Calculated properties

[r²SCAN+SOC] trechmannite (AgAsS₂), valence-band holes: Seebeck coefficient at 900 K (doping 1e+18 per cm³) = 789 μV/K, Seebeck coefficient at 900 K (doping 1e+19 per cm³) = 592 μV/K, Seebeck coefficient at 900 K (doping 1e+20 per cm³) = 394 μV/K, Seebeck coefficient at 900 K (doping 1e+21 per cm³) = 192 μV/K
[r2SCAN] IrNi₁₁ (P6̄2m): shear modulus = 89 GPa, Young's modulus = 237 GPa
[r2SCAN] Al₃Be₆Ca₂P₉Sr (P6₃): volume = 17.7 Å³ per atom
[r2SCAN] GeHfY (I4/mmm): plasma frequency = 3.35 eV, rms Fermi velocity = 3.92 ×10⁵ m/s, resistivity times mean free path = 18.4 ×10⁻¹⁶ Ω m², lowest plasma frequency = 2.62 eV, highest plasma frequency = 3.66 eV, resistivity times mean free path along best axis = 15.5 ×10⁻¹⁶ Ω m²
[r²SCAN with HSE06 band edges] rubidium dihydrogen phosphite (P2₁/c), N_O center, site 4e at 0.33 0.13 0.76: zero phonon line (electron capture at charge 0) = 4.20 eV, relaxation energy (electron capture at charge 0) = 1.41 eV, mean phonon energy (electron capture at charge 0) = 89 meV, classical barrier to nonradiative capture (electron capture at charge 0) = 1.37 eV, emission peak if radiative (electron capture at charge 0) = 2.78 eV, emission width at 300 K (electron capture at charge 0) = 0.86 eV
[r2SCAN] As₂NaO₈Ta (C2/m): formation energy = -1.94 eV per atom
[HSE06+SOC] interface of Ga₀.₁₈₇₅Al₀.₈₁₂₅P with GaP₀.₉₃₇₅As₀.₀₆₂₅ on a (001) GaP substrate: electron barrier from the first layer into the second = 0.490 eV, hole barrier from the first layer into the second = -0.544 eV, computed first layer's gap = 2.208 eV, computed second layer's gap = 2.154 eV
[r2SCAN] Ga₂SrZn₄ (Cmmm): mean Bader basin volume (Sr) = 18.7 Å³, mean Bader basin volume (Zn) = 16.9 Å³, mean Bader basin volume (Ga) = 21.2 Å³
[HSE06] Cu₃GaZr₂ (R3̄m): net magnetic moment = 0.47 μB per atom
[r2SCAN] AsSSc (Cmcm), (111) surface: work function = 3.70 eV
[r2SCAN] PtRu₅Sc₆ (Immm): interband ε2 (0.5 eV) = 40, interband ε2 (0.75 eV) = 15, interband ε2 (1 eV) = 9.7, interband ε2 (1.25 eV) = 7.8, interband ε2 (1.5 eV) = 6.8, interband ε2 (2 eV) = 13
[r²SCAN+rVV10] amorphous Ge36As16Te31Se17 (remark: a learned potential made the glass; this method failed its lab check; its conductivities tend to be low): Allen-Feldman thermal conductivity (100 K) = 0.142 W/(m K), Allen-Feldman thermal conductivity (150 K) = 0.149 W/(m K), Allen-Feldman thermal conductivity (200 K) = 0.152 W/(m K), Allen-Feldman thermal conductivity (250 K) = 0.153 W/(m K), Allen-Feldman thermal conductivity (400 K) = 0.155 W/(m K), Allen-Feldman thermal conductivity (500 K) = 0.155 W/(m K)
[r²SCAN+rVV10 shifted to the HSE06 gap] At₄K₂Pd (P4/mmm): refractive index at long wavelengths = 2.17, electronic permittivity = 4.71, refractive index at 589 nm = 2.53, birefringence at long wavelengths = 0.478, birefringence at 589 nm = 0.901, onset of direct absorption at 1 per μm = 2.29 eV
[r²SCAN+rVV10] AsTe₂Y₃ (P3̄m1): field gradient Vzz (As) = 0.60 ×10²¹ V/m², field gradient's asymmetry (As) = 0.00, quadrupole coupling size (As) = 4.51 MHz, highest NQR line (As) = 2.26 MHz, field gradient Vzz (Te) = 2.14 ×10²¹ V/m², field gradient's asymmetry (Te) = 0.00
[r2SCAN] La4Mg5Sn6 (Cmc21): states at the Fermi level per eV per atom of its element (La 5d) = 0.15, states at the Fermi level per eV per atom of its element (La 4f) = 0.039, states at the Fermi level per eV per atom of its element (Sn 5s) = 0.004, states at the Fermi level per eV per atom of its element (Sn 5p) = 0.11
[GFN1-xTB (tight binding)] CdPd₇ (Fm3̄m): volume = 15.9 Å³ per atom